{"formula": "K2Pb3I8", "sg": "#12", "xc": "r²SCAN+rVV10", "energy above hull [meV/atom]": 31, "cohesive energy [eV/atom]": 2.75, "density [g/cm³]": 4.73, "formation energy with spin-orbit coupling [eV/atom]": -0.936}
{"formula": "BaHg2O2Cl2", "sg": "#127", "xc": "r²SCAN", "energy above hull [meV/atom]": 0.0, "cohesive energy [eV/atom]": 3.12, "density [g/cm³]": 6.92, "formation energy with spin-orbit coupling [eV/atom]": -1.518}
{"formula": "C12H16Te2", "sg": "P21", "xc": "r²SCAN+rVV10", "energy above hull [meV/atom]": 274, "cohesive energy [eV/atom]": 4.39, "density [g/cm³]": 2.23, "formation energy with spin-orbit coupling [eV/atom]": 0.104}
{"formula": "Sr2GaSbO6", "sg": "Fm-3m", "xc": "r²SCAN", "energy above hull [meV/atom]": 6, "cohesive energy [eV/atom]": 5.07, "density [g/cm³]": 6.29, "formation energy with spin-orbit coupling [eV/atom]": -2.460, "lab value": "Sr2GaSbO6 (tetragonal, I4/m): density 6.22 g/cm³"}
{"formula": "Na2CeI6", "sg": "R-3", "xc": "r²SCAN+rVV10", "energy above hull [meV/atom]": 26, "cohesive energy [eV/atom]": 3.07, "density [g/cm³]": 4.43, "formation energy with spin-orbit coupling [eV/atom]": -1.362}
{"formula": "CaZnF4", "sg": "#36", "xc": "r²SCAN", "energy above hull [meV/atom]": 64, "cohesive energy [eV/atom]": 4.53, "density [g/cm³]": 3.93}
{"formula": "spinel CdSc2S4", "xc": "r²SCAN", "energy above hull [meV/atom]": 0.0, "cohesive energy [eV/atom]": 4.81, "density [g/cm³]": 3.51}
{"formula": "CaCd2IrO6", "sg": "P21/c", "xc": "r²SCAN", "energy above hull [meV/atom]": 17, "cohesive energy [eV/atom]": 4.33, "density [g/cm³]": 7.30, "formation energy with spin-orbit coupling [eV/atom]": -1.497}